Computed values

When FeSi (iron silicide) in P2$_{1}$/c, monoclinic (+0.8% uniaxial deformation along [100]) is calculated with PBEsol+DMFT, the electronic heat capacity coefficient γ is 9.198 mJ/(mol K²). As measured, FeSi (cubic, P213) has a Sommerfeld coefficient of 5.1 mJ/(mol K²) (linear term below 0.1 K, from defect-induced carriers).
When the (100) surface of Rh$_{3}$Ni intermetallic in I4/mmm, tetragonal (3.7 Å slab) is calculated with PBEsol+DMFT, the electronic heat capacity coefficient γ is 42.04 mJ/(mol K²).
We ran PBEsol+DMFT on Ta$_{3}$TiW$_{2}$Pt$_{2}$ intermetallic in I4mm, tetragonal and found that its electronic heat capacity coefficient γ is 14.800 mJ/(mol K²).
We ran r2SCAN+rVV10 on Ba$_{12}$In$_{3}$O$_{4}$ (barium indium oxide) in Im-3, cubic and found that its energy above hull is 20 meV/atom, its cohesive energy is 3.84 eV/atom, its states at Fermi level is 0.55 per eV per atom, its unenhanced Sommerfeld coefficient is 24.7 mJ/(mol K²) and its density is 5.19 g/cm³.
When Ti5NbO12 in C2/m is calculated with r²SCAN, the energy above hull is 12 meV/atom, the cohesive energy is 6.78 eV/atom, the states at Fermi level is 0.37 per eV per atom, the unenhanced Sommerfeld coefficient is 15.7 mJ/(mol K²) and the density is 4.53 g/cm³.
When LiNb3O8 in P21/c is calculated with first-order quasi-harmonic phonons in HSE06 (with r2SCAN's k-mesh correction), the mean linear thermal expansion at 300 K by HSE06 is 11.2 10⁻⁶/K, the mean linear thermal expansion from 300 to 1000 K by HSE06 is 12.7 10⁻⁶/K, the mean Grüneisen parameter at 300 K by HSE06 is 1.21, the thermal pressure coefficient at 300 K by HSE06 is 3.27 MPa/K, the Reuss bulk modulus at 300 K by HSE06 is 92.8 GPa and the heat capacity at constant pressure at 300 K by HSE06 is 227 J/(mol K).
We ran r²SCAN on TmPdZn in Pnma and found that its energy above hull is 0.0 meV/atom, its states at Fermi level is 0.41 per eV per atom, its unenhanced Sommerfeld coefficient is 2.91 mJ/(mol K²) and its density is 10.13 g/cm³.
We ran r²SCAN on Pd6AuZn in P4/mmm and found that its energy above hull is 8 meV/atom, its cohesive energy is 3.89 eV/atom, its states at Fermi level is 1.03 per eV per atom, its unenhanced Sommerfeld coefficient is 19.36 mJ/(mol K²), its density is 12.46 g/cm³ and its formation energy with spin-orbit coupling is -0.206 eV/atom.